Crystal  Symmetry  Functional  Sommerfeld coefficient [mJ/(mol K²)]
Sc2TaMoC4  R-3m  PBEsol with the coupling to phonons  12.48
HfTi2  P6/mmm  PBEsol with the coupling to phonons  9.84
Ac2IrTl4In4  P4/mmm  PBEsol with the coupling to phonons  13.74
ZrRhGe  P-62m  PBEsol with the coupling to phonons  10.93